Calculated properties

Pd6CoAl2 (space group Fmmm)
functional: LDA
remark: another spin order may be lower
total spin moment: 2.13 μB per formula unit

CrF2 (space group P21/c, #14)
functional: LAK
remark: other calculations of this phase find no net moment
total magnetic moment: 4.00 μB/formula unit

Sr3BiN (space group Pm-3m, #221)
functional: GGA-PBE
net magnetic moment per f.u.: 0.00 μ_B

Sc6Hf6Ti4C11 (space group R-3m, #166)
functional: r²SCAN
total spin moment per formula unit: 0.00 μB

Cs2BaF4 (space group I-42d, #122)
functional: r²SCAN
total spin moment per formula unit: 0.00 μB

NaLi3(SO4)2 (space group R-3m, #166)
functional: HSE
total spin moment: 0.00 μB/formula unit

Ag2Au3Zn3 (space group P4mm)
functional: GGA-PBEsol
net magnetic moment: 0.00 μB per formula unit

Ti3VRu2 (space group P4/mmm)
functional: r²SCAN
magnetic moment: 0.00 μB/formula unit